When the Zr-Ir compound ZrIr<sub>7</sub> [Fm-3m] is calculated with PET-OMat-S (machine-learned potential), the unit cell volume is 482.9 Å³, the number of atoms in the cell is 32 and the volume per atom is 15.09 Å³.
We ran LDA on Pd<sub>6</sub>Li<sub>6</sub>Zn<sub>2</sub>SnGe [Fmm2] and found that its cell volume V is 878.4 Å³ and its number of formula units Z is 4.
We ran r2SCAN+rVV10 on Pd<sub>2</sub>NiTe<sub>6</sub> (palladium nickel telluride) [P-31m] and found that its unit cell volume is 215.7 Å³, its number of formula units Z is 1 and its volume per atom is 23.96 Å³.
We ran r²SCAN on Fe2HfSn [Fm-3m] and found that its unit cell volume (16 atoms) is 250.1 Å³.
When the Fe-Co-Li compound FeCo<sub>5</sub>Li<sub>2</sub> [I4/mmm] is calculated with MACE-MPA-0 (machine-learned potential), the cell volume is 186.0 Å³ and the number of formula units Z is 2.
We ran r2SCAN+rVV10 on GeAs<sub>2</sub> [Pbam] and found that its volume of the conventional unit cell is 576.0 Å³ and its number of atoms in the cell is 24.
We ran r²SCAN on the Li-Pd-Pt compound Li<sub>11</sub>Pd<sub>2</sub>Pt<sub>3</sub> [Pm-3m] and found that its cell volume is 217.0 Å³ and its number of atoms in the cell is 16.
We ran PET-OMAD-S (machine-learned potential) on AgCuZn2 [P4/mmm] and found that its volume of the conventional unit cell is 54.83 Å³ and its number of atoms in the cell is 4.